When Zn2TaN3 (space group Cmc21) is calculated with r2SCAN, the lattice parameter a is 9.815 Å, the lattice parameter b is 5.743 Å, the lattice constant c is 5.387 Å, the mass density is 7.738 g/cm^3, the ⟨d_NN⟩ is 1.962 Å and the mean Zn–neighbor distance (4 nearest neighbors) is 2.054 Å.
When HgAg₂GeS₄ (space group #82) is calculated with PBEsol (remark: without LO-TO splitting), the highest Γ-point phonon frequency is 351 1/cm.